When Ba₂FeCrO₅ (P3̄m1) is calculated with r2SCAN+U, the conventional cell volume (Z = 4) is 576.7 Å³. We ran r²SCAN on LiInS₂ (P3m1) and found that its conventional cell volume (Z = 1) is 81.78 Å³ and its volume per atom is 20.45 Å³. When Hg₂ZnCd₃Se₆ (P1) is calculated with GGA-PBEsol, the conventional cell volume is 327.4 Å³ and the number of atoms in the cell is 12. When Zr₄InGe₇ (I4̄m2) is calculated with r²SCAN, the conventional cell volume (Z = 2) is 448.6 Å³. We ran r²SCAN on TaMnCo2B6 (Amm2) and found that its conventional cell volume is 165.6 Å³ and its number of formula units Z is 2. When ZrSc₇Sn₄ (I4̄2m) is calculated with r²SCAN, the conventional cell volume (24 atoms) is 570.3 Å³. When Pd₆CuAu₂Zn₃ (Cmmm) is calculated with r²SCAN, the conventional cell volume (Z = 2) is 350.8 Å³ and the volume per atom is 14.62 Å³. We ran HSE on Ta₂O₅ (Pm3̄m) and found that its conventional cell volume is 665.3 Å³ and its number of atoms in the cell is 21.